At the r2SCAN+rVV10 level, SrRa2Cl6 [I4/mmm, no. 139] shows a calculated energy band gap of 5.6 eV.